Simulation summary

ScCuSi [P-62m] | DFT-r2SCAN | heat of formation -0.70 eV per atom
Ca6 Fe1 Mn7 O24 Sr2 [Amm2, No. 38] | r²SCAN+U | heat of formation -2.46 eV per atom
Cs1 K2 Nb3 O9 [P3m1, No. 156] | DFT-r2SCAN | heat of formation -2.73 eV per atom
Au2 Pd1 Zn8 [Imm2, No. 44] | DFT-r2SCAN | heat of formation -0.20 eV per atom
strontium magnesium fluoride [P21, No. 4] | DFT-PBE | heat of formation -3.70 eV per atom
α-potassium bifluoride | rev-vdW-DF2 | heat of formation -2.36 eV per atom; vs experimental value: formation enthalpy -219.98 kcal/mol (298 K)
Co3Ni2Ir4 [C2/m] | DFT-r2SCAN | heat of formation 0.05 eV per atom
Sr4Au4AsPBi2 [P3m1] | PET-MAD-S 1.6 (machine-learned potential) | heat of formation -0.90 eV per atom
Cs1 O6 Os1 Pt1 [Imma, No. 74] | DFT-r2SCAN | heat of formation -1.11 eV per atom
I6 Sn2 V1 [C2/m, No. 12] | N12 (remark: doubtful: it includes the strain energy of another functional's geometry) | heat of formation -0.44 eV per atom
At4 In1 Tl3 [I4/mmm, No. 139] | r²SCAN+rVV10 | heat of formation -0.51 eV per atom
Al2 S5 Zn2 [P21, No. 4] | DFT-r2SCAN | heat of formation -1.14 eV per atom